Calculated properties

Task: estimate the r2SCAN result for Cs3PmV2O8 (P-3m1).
Answer: shortest V–O distance 1.66 Å, shortest Pm–O distance 2.35 Å and shortest Cs–O distance 2.91 Å

Task: estimate the r²SCAN+rVV10 result for Rb3HoSb2Te6 (#12).
Answer: shortest Ho–Te distance 3.08 Å, shortest Sb–Te distance 3.09 Å and shortest Rb–Te distance 3.62 Å

Task: estimate the r²SCAN+rVV10 result for C10H10Cd2N4O10 (#14).
Answer: shortest O–H distance 0.98 Å, shortest N–H distance 1.02 Å, shortest C–H distance 1.08 Å, shortest C–O distance 1.26 Å, shortest C–N distance 1.32 Å and nearest-neighbour C–C distance 1.37 Å

Task: estimate the r2SCAN result for LaMg8Zn4 (#139).
Answer: nearest-neighbour Zn–Zn distance 2.77 Å, shortest Mg–Zn distance 2.83 Å and shortest La–Mg distance 3.40 Å

Q: What does r²SCAN+rVV10 give for Sr2CaZn2Ge2 (#166)?
A: The shortest Zn–Ge distance is 2.47 Å, the shortest Ca–Zn distance is 3.20 Å and the shortest Sr–Ge distance is 3.30 Å.

Task: estimate the r2SCAN result for ZrNi4Ge2 (#136).
Answer: shortest Ni–Ge distance 2.35 Å and shortest Zr–Ge distance 2.81 Å

Q: What does r²SCAN+rVV10 give for TlInThCl6 (#163)?
A: The shortest Th–Cl distance is 2.69 Å, the shortest In–Cl distance is 3.15 Å and the shortest Tl–Cl distance is 3.18 Å.

Task: estimate the r2SCAN result for La2Zn4AlGe3 (P-4m2).
Answer: shortest Zn–Ge distance 2.46 Å, shortest Zn–Al distance 2.57 Å and shortest La–Ge distance 3.31 Å

Q: What does r2SCAN give for FeCoGaAl (#119)?
A: The shortest Co–Ga distance is 2.51 Å, the shortest Fe–Al distance is 2.51 Å and the shortest Fe–Ga distance is 2.51 Å.

Task: estimate the r2SCAN result for Rh6In3Sn2B2 (#189).
Answer: shortest Rh–B distance 2.14 Å, shortest In–B distance 2.67 Å and shortest Rh–Sn distance 2.85 Å

Q: What does r2SCAN give for SrAl3Si (#107)?
A: The shortest Al–Si distance is 2.56 Å and the shortest Sr–Si distance is 3.40 Å.

Q: What does r2SCAN give for ScHf3Zr3N8 (#166)?
A: The shortest Sc–N distance is 2.18 Å, the shortest Hf–N distance is 2.24 Å and the shortest Zr–N distance is 2.27 Å.

Task: estimate the r2SCAN result for Zr4V2In3C3 (C2/c).
Answer: shortest V–C distance 2.07 Å, shortest Zr–C distance 2.27 Å and nearest-neighbour In–In distance 2.98 Å

Task: estimate the r²SCAN+rVV10 result for TmSCl (#59).
Answer: shortest Tm–Cl distance 2.61 Å and shortest Tm–S distance 2.66 Å

Task: estimate the r2SCAN result for Ce4Y2O11 (#115).
Answer: shortest Y–O distance 2.15 Å and shortest Ce–O distance 2.27 Å

Q: What does r2SCAN give for Gd3AlO6 (#36)?
A: The shortest Al–O distance is 1.77 Å and the shortest Gd–O distance is 2.23 Å.